DFT results

mBEEF run on BaAg2GeSe4 [I-42m, #121] finished: cell volume V = 441.2 Å³, number of formula units Z = 2
MACE-MPA-0 (machine-learned potential) run on Pt2NiCu3 [I41/amd, #141] finished: conventional cell volume (24 atoms) = 315.4 Å³
r²SCAN+rVV10 run on GeBi3SbS7 [P3m1, #156] finished: unit cell volume (Z = 1) = 296.1 Å³
PBEsol run on La3LuW6O24 [P1, #1] finished: volume of the unit cell (Z = 1) = 491.5 Å³